{"formula": "cubic Rb2LiAlH6", "sg": "Fm-3m, cubic", "xc": "HSE06", "cell volume [Å³]": 524.6, "number of atoms in the cell": 40, "volume per atom [Å³]": 13.11}
{"formula": "monoclinic SbS2", "sg": "C2, monoclinic", "xc": "LDA", "cell volume (24 atoms) [Å³]": 526.0}
{"formula": "monoclinic Ga2TeSe2", "sg": "Cc, monoclinic", "xc": "r²SCAN+rVV10", "cell volume [Å³]": 539.4, "number of atoms in the cell": 20}
{"formula": "monoclinic CaTeF6", "sg": "C2/m, monoclinic", "xc": "PBEsol", "cell volume [Å³]": 323.4, "number of atoms in the cell": 16}